Simulation summary

Task: estimate the HISS result for Rh4Mo (I4/mmm, no. 139).
Answer: unit cell volume 137.2 Å³ and number of atoms in the cell 10

Q: What does r2SCAN meta-GGA give for Si3Ge2Sn (P3m1)?
A: The unit-cell volume (6 atoms) is 138.9 Å³.

Q: What does PBE+D3(BJ) give for Cs3SbAsCl9 (P3m1)?
A: The cell volume V is 444.2 Å³, the number of atoms in the cell is 14 and the volume per atom is 31.73 Å³.

Task: estimate the SevenNet-l3i5 (machine-learned potential) result for orthorhombic perovskite SnCdO3.
Answer: unit cell volume 253.9 Å³ and number of formula units Z 4